First-principles data

Calculations on tetragonal Hf2RuAu3 [P4mm] with r2SCAN yield a L* (CIELAB colour) of 75, an a* value of 0.00, a color parameter b* of -2 and a CIE 1976 a,b chroma of 2.

Calculations on trigonal Mg10In6Ga [P-31m] with r2SCAN yield a L* (CIELAB colour) of 92, an a* value of 1, a color parameter b* of 1 and a CIE 1976 a,b chroma of 1.

Calculations on orthorhombic Ca6PdPt5 [Cmmm] with r2SCAN yield a L* (CIELAB colour) of 87, an a* value of 2, a color parameter b* of 8 and a CIE 1976 a,b chroma of 8.

Calculations on CaCuSn [P-6m2] with r2SCAN yield a L* (CIELAB colour) of 75, an a* value of -1, a color parameter b* of -7 and a CIE 1976 a,b chroma of 7.